Task: estimate the r²SCAN result for diffusion of the Sn_Ti-V_Ti complex in cubic TiN [Fm-3m, cubic] (rock-salt).
Answer: 3D migration energy barrier Em 3.81 eV and highest TS energy among impurity hops 2.48 eV

Task: estimate the RPA+ on HSE06's orbitals result for Hf migration by the vacancy mechanism in HfO2 (polar orthorhombic, charge -4) (remark: not checked against measurements).
Answer: hopping barrier ΔEm for the shortest site-to-site jump (3.41 Å) 3.00 eV

Q: What does r2SCAN on a learned potential's paths give for O migration by the interstitial mechanism in Sr3Ru2O7 [Ccce] (path: the easiest)?
A: The migration energy barrier is 1.17 eV.

Task: estimate the HSE result for diffusion of the W_Ti-V_Ti complex in tetragonal TiO2 [I4_1/amd, tetragonal] (anatase, 2- charge state).
Answer: E_mig along [1 0 0] 2.90 eV and highest TS energy among impurity hops 2.40 eV